DFT results

According to r2SCAN, Nd2MoO6 (I41/acd) has a hole mass (in the ab plane) of 1.6 m_e.
At the HSE06 level, a Mg-for-Cu substitution (MgCu) in Cu2ZnSnS4 (I-42m) shows a transition level above valence band (+1/0) of 1.14 eV and a transition level below conduction band (+1/0) of 0.02 eV.
According to HSE06, RbK3Na2Al2H12 (P4/nmm) has a calculated band gap of 3.43 eV.
According to r2SCAN, cubic antiperovskite Mg3PN has a gap slope with pressure of -5.8 meV/GPa, a calculated gap slope with log volume of 0.58 eV, a calculated least direct gap slope with log volume of 0.58 eV and a hydrostatic bulk modulus of 100 GPa.
According to r2SCAN, Zr4IrPd3 (Pm) has a states at the Fermi level per eV per atom of its element (Zr 4d) of 0.98, a states at the Fermi level per eV per atom of its element (Ir 5d) of 0.17 and a states at the Fermi level per eV per atom of its element (Pd 4d) of 0.14.
According to r²SCAN+rVV10, Zr2Br3Cl3 (Pm) has a formation energy of -1.85 eV/atom.
At the HSE06+D3 level, AlInSe3 (R3m) shows a lattice constant a of 3.853 Å, a lattice constant c of 29.10 Å, a density of 5.043 g/cm³ and a mean distance to the nearest neighbour of 2.538 Å.
At the r2SCAN level, double perovskite Ba2YBiO6 shows a bulk over shear modulus of 1.69, a longitudinal sound speed of 5.74 km/s, a transverse sound speed of 3.30 km/s, a mean sound speed of 3.66 km/s, a Debye temperature of 433 K and a minimum lattice thermal conductivity of 1.1 W/(m K).
At the r²SCAN+rVV10 shifted to the HSE06 gap level, PF5 (P63/mmc) shows a refractive index at long wavelengths of 1.36, an electronic permittivity of 1.85, a refractive index at 589 nm of 1.36, a birefringence at long wavelengths of 0.001, a birefringence at 589 nm of 0.001 and a Abbe number of 150.
At the r2SCAN level, CaGaF5 (P212121) shows an energy above hull of 20 meV/atom, a cohesive energy of 4.79 eV/atom and a density of 3.84 g/cm³.
According to r²SCAN+U, the (111) face of Ni3O4 (Cmmm) (outermost layer Ni, subsurface O and, on the other side, outermost layer O, subsurface O and 2 Ni) has a mean surface energy of 1.68 J/m², an empty surface states below conduction bottom of 0.60 eV and a mean tensile surface stress averaged over directions of 1.7 N/m.
At the r²SCAN+rVV10 level, C14H10N4 (P-1) shows a distance to the next valence band of 0.03 eV.
At the PBEsol level, the (001) face of RhPt2Pd8 (C2/m) (5.9 Å film) shows a density of states within about 0.2 eV of the Fermi level of 2.093 states/eV per atom.
At the r2SCAN level, Rh2TiIn (Fm-3m) shows an interband ε2 (0.5 eV) of 18, an interband ε2 (0.75 eV) of 29, an interband ε2 (1 eV) of 35, an interband ε2 (1.25 eV) of 7.8, an interband ε2 (1.5 eV) of 12 and an interband ε2 (2 eV) of 18.
According to HSE06@PBE, Ag2AlGaSe4 (I-4) (+0.8% biaxial strain in the (001) plane) has a calculated band gap of 1.77 eV.
According to HSE06+SOC, electrons in Re4Si7 (Cm) has a Seebeck coefficient at 900 K (doping 1e+18 per cm³) of 0 μV/K, a Seebeck coefficient at 900 K (doping 1e+19 per cm³) of -85 μV/K, a Seebeck coefficient at 900 K (doping 1e+20 per cm³) of -221 μV/K and a Seebeck coefficient at 900 K (doping 1e+21 per cm³) of -94 μV/K.
According to QSGW, MgIn2S4 (Imma) (on the r2SCAN structure) has a calculated least direct gap of 2.69 eV.
At the MS-PBEl level, Mg3ZrPt4 (Im-3m) (remark: doubtful: it includes the strain energy of another functional's geometry) shows a formation energy of -0.87 eV/atom.
According to r2SCAN, YMg2Au8 (C2/m) has a bulk modulus of 113 GPa.
According to r2SCAN, MoAl4 (Cm) has a mean Bader charge (Mo) of -3.17 e and a mean Bader charge (Al) of 0.79 e.
At the r2SCAN level, a Se-for-Te substitution (SeTe) (next to 3 Ca and 3 Y) in CaY2Te3 (P-3m1) (1 in 27) shows a lattice constant a of 4.405 Å, a lattice constant c of 10.72 Å, a mean distance from the doped site to its 6 nearest neighbours of 3.017 Å and a change in volume per atom of -0.736 %.
According to r2SCAN, Sc3HfAl4 (Pmma) has a volume of 19.1 Å³/atom.
According to r²SCAN+SOC, LaYPt2 (Amm2) (+1.6% biaxial strain in the (001) plane) has a calculated band gap of 0.00 eV.
According to r2SCAN, Ba6RhCuAu2 (R3) has a formation energy of -0.36 eV/atom.